First-principles data

crystal & symmetry & method & result \\
\hline
Th-Sc-Al compound ThScAl & P4mm, no. 99 & r2SCAN & unit cell volume (6 atoms) 144.3 Å³ \\
BaTiO2Te & I4mm & PBEsol & unit cell volume 185.6 Å³; number of formula units Z 2 \\